Simulation summary

With DD-RSH-CAM, we obtain for the H interstitial (H_i) in orthorhombic CdBeS2 [Pna2_1] a (-1/+1) charge transition level above the VBM of 2.61 eV and a (-1/+1) charge transition level below the CBM of 1.53 eV.

With DD-RSH-CAM, we obtain for monoclinic MgCd2SSe2 [Cm] a calculated band gap of 2.87 eV.

With r2SCAN+rVV10 with HSE06 band edges, we obtain for a Se vacancy (V_Se) in hexagonal ordered W0.875Mo0.125Se2 [P-6m2] (6n site at (0.5, 0.5, 0.37)) a zero-phonon line for hole capture in charge state -1 of 1.02 eV, a reorganisation energy λ for hole capture by a centre of charge -1 of 0.11 eV, an average phonon energy for hole capture in charge state -1 of 18 meV, a lower bound on the electron–phonon coupling strength (Huang–Rhys S) for hole capture at defect charge -1 of 5.8, a classical hole capture barrier from the configuration coordinate diagram (initial charge -1) of 1.98 eV and a free-to-bound emission peak (radiative hole capture, initial q = -1) of 0.91 eV.

With r²SCAN, we obtain for orthorhombic ThReB4 [Cmmm] (remark: metallic, and in good metals electrons carry most of the heat) a bulk-to-shear modulus ratio of 1.25, a longitudinal sound velocity of 6.65 km/s, a transverse wave speed cT of 4.14 km/s, a vm of 4.56 km/s, a Debye temp. of 608 K and a minimum phonon thermal conductivity of 1.7 W/m-K.

Calculations on the monoclinic Ca3V2O8(100)/orthorhombic Gd3GaO6(110) interface with r2SCAN+rVV10 yield a work of separation of 1.89 J m-2, a shortest interfacial contact distance of 2.29 angstrom and an interface dipole of 1.19 eV.

Calculations on monoclinic ZnCoF4 [C2/c] with r2SCAN+U yield a distance to the convex hull of 68 meV/atom and a mass density of 5.08 g/cc.

With r²SCAN, we obtain for tetragonal BaMgInGe2 [I-4m2] a mean Bader charge on barium atoms of 1.24 e, a mean Bader charge on magnesium atoms of 1.52 e, a mean Bader charge on indium atoms of -0.15 e and a mean Bader charge on germanium atoms of -1.31 e.

With r2SCAN+U, we obtain for monoclinic AlV3O6 [C2] a magnetic moment of 0.20 μB/atom.

With r²SCAN, we obtain for tetragonal Y2PdIn [P4/mmm] a reflectance at a wavelength of 450 nm of 36 %, a reflectance at a wavelength of 550 nm of 43 %, a reflectance at a wavelength of 633 nm of 45 % and a reflectance at a wavelength of 650 nm of 46 %.

With r2SCAN with HSE06 band edges, we obtain for LaIr5 in contact with diamond(001) (remark: this method failed its lab check) an electron injection barrier of 4.12 eV and a hole injection barrier of 1.17 eV.

With TASK, we obtain for tetragonal MgS [P4_2/mnm] a calculated band gap of 6.02 eV.

With r²SCAN, we obtain for half-Heusler HfNiSn (remark: signs depend on the cell's orientation) a Pockels tensor component r41 of 1.06 pm/V.

With r2SCAN with HSE06 band edges, we obtain for a N dopant on an As site (N_As) in monoclinic SrGa2As2 [P2/m] (Wyckoff position 2n (0.24, 0.5, 0.02), chemical-potential limit that minimizes the defect formation energy) a charge-state 0 formation energy (EF at the VB maximum) of 1.71 eV, a charge-state -1 formation energy (EF at the VB maximum) of 2.77 eV and a charge-state -2 formation energy (EF at the VB maximum) of 3.60 eV.

With r²SCAN, we obtain for the orthorhombic Ti6Mn5Si (011) surface [Pmmn] (outermost layer Si, subsurface 2 Ti) a mean in-plane tensile surface stress of 0.0 N/m.

Calculations on amorphous W57Si31Nb12 with r²SCAN (remark: a learned potential made the glass) yield a ρ of 13.4 g/cc.

With r²SCAN, we obtain for the rocksalt ScP (111) surface [Fm-3m] (outermost layer a half layer of Sc, subsurface P) a mean in-plane tensile surface stress of -1.2 N/m.

Calculations on BaMnGa2Ge [P4/mmm] (-1.2% biaxial strain in the (100) plane) with WC yield an electronic DOS in a window of about ±0.2 eV centered on the Fermi energy of 0.397 states/eV per atom, a strain energy Es of 4.124 meV/atom and a ⟨σ∥⟩ (tension positive) of -2.875 GPa.

Calculations on orthorhombic AgNCO [Cmcm] (biaxially strained by +0.8% in the (010) plane) with MACE-MPA-0+D3(BJ) (machine-learned potential) yield a volume per atom of 15.7 Å3/atom.

Calculations on elpasolite K2LiScF6 [Fm-3m] with r²SCAN yield a potassium electric field gradient (Vzz) of 0.00 ×10²¹ V/m², a lithium electric field gradient (Vzz) of 0.00 ×10²¹ V/m², a scandium electric field gradient (Vzz) of 0.00 ×10²¹ V/m², a fluorine electric field gradient (Vzz) of 2.42 ×10²¹ V/m² and a fluorine electric field gradient (EFG) asymmetry parameter of 0.00.

Calculations on cubic ordered Cd0.75Zn0.25S [P-43m] with r²SCAN yield a Fröhlich polaron constant α of conduction electrons of 0.554, an Eb (electron polaron) of 21 meV, an electron polaron mass of 0.18 m0, a dimensionless Fröhlich hole–phonon coupling constant of 1.28, a polaronic binding energy of a hole of 49 meV and a polaron-renormalised hole mass of 1.3 m0.

Calculations on orthorhombic TaRu3 [Imm2] with r²SCAN yield a tantalum electric field gradient (Vzz) of 7.13 ×10²¹ V/m², a tantalum electric field gradient (EFG) asymmetry parameter of 0.82, a magnitude of the Ta quadrupole coupling constant of 547 MHz and a frequency of the uppermost Ta NQR line of 109 MHz.

With GGA-PBEsol, we obtain for the tetragonal Ba2Sc2O5 (210) surface [P4/mmm] a surface formation energy of 0.83 J m-2.

With DFT-LDA, we obtain for cubic Hf4BO3 [Pm-3m] (with the lattice vectors of Hf4BN3) an electronic DOS in a window of about ±0.2 eV centered on the Fermi energy of 0.432 states/eV per atom.

With r²SCAN, we obtain for tetragonal Ca2Ir4ZnSi3 [P-4m2] a CIELAB lightness L* of 79, a CIE a* of 0.00, a CIE b* of 1 and a C* of 1.